Simulation summary

DFT-r2SCAN run on GaNV3 in Cmcm finished: maximum local magnetic moment = 0.52 Bohr magnetons, μ_0M_s = 0.00 T, abs((N_↑ − N_↓)/(N_↑ + N_↓)) at EF = 0.00 %, energy gain of the FM state over the most stable alternative spin configuration = -4 meV per magnetic atom
r2SCAN+rVV10 run on C11H18CdO10 in P-1, (100) surface, ending in O (out of H2O) over H (out of CH2), H (out of HO), CO2 (out of CHO2), H (out of CHO2), O (out of HO), CH (out of CH2), 2 H (out of H2O) and 2 C finished: surface energy per unit area = 0.31 J/m²
DFT-r2SCAN run on AlCoRuY2 in Imm2 finished: bulk modulus B0 = 94 GPa
DFT-r2SCAN run on Cu2FeS4Si in I-42m finished: electron DOS mass mde = 4.1 mₑ, conduction-band effective DOS at 300 K = 2.1e+20 per cm³, spacing of the two lowest conduction bands in the spin channel of the CBM = 0.40 eV, mh = 6.0 mₑ, density of states effective mass of holes = 11 mₑ, valence-band effective DOS at 300 K = 9.1e+20 per cm³